Calculated properties

1. Ag2PdO2 (space group Immm), mobile electrons: HSE06 with spin–orbit coupling S at carrier concentration 1e+18 cm⁻³ and T = 300 K -419 μV K⁻¹, S at carrier concentration 1e+19 cm⁻³ and T = 300 K -227 μV K⁻¹, S at carrier concentration 1e+20 cm⁻³ and T = 300 K -76 μV K⁻¹, S at carrier concentration 1e+21 cm⁻³ and T = 300 K -34 μV K⁻¹
2. C6H22F4N2Sn (space group P-1): DSH calculated energy gap 9.26 eV
3. SiO2(110) (I-42d) deposited on TiO2(101) (I41/amd): r2SCAN+rVV10 minimum distance across the interface d_min 1.64 Å
4. LaIr2Si (space group Cmcm): DFT (r2SCAN) ε″ (interband, 0.5 eV) 24, ε″ (interband, 0.75 eV) 23, ε″ (interband, 1 eV) 24, ε″ (interband, 1.25 eV) 29, ε″ (interband, 1.5 eV) 31, ε″ (interband, 2 eV) 20